[DFT (PBEsol)] ScZrN2 in C2/m: unit cell volume = 91.58 Å³, number of atoms in the cell = 8
[HSE06 hybrid DFT] La2NiCoO6 in P21/c, No. 14: unit cell volume (Z = 2) = 227.6 Å³